crystal; symmetry; method; reflectance at 450 nm [%]; reflectance at 550 nm [%]; reflectance at 633 nm [%]; reflectance at 650 nm [%]
scandium tin oxide Sc2SnO2; #139; r2SCAN meta-GGA; 33; 37; 38; 38